First-principles data

Compound; Symmetry; Method; Nearest neighbours (Co–Al) [Å]; Nearest neighbours (Cu–Al) [Å]
CoCu2Al3; #123; DFT-r2SCAN; 2.46; 2.55